MgO3V (P-1), temperature: 600 by r2SCAN+U -> Γ_4ph/Γ_total of heat-carrying phonons at 600 K (r2SCAN+U, BTE) 8.5 %, Λ50 (r2SCAN+U phonon BTE, 600 K) 14.6 nm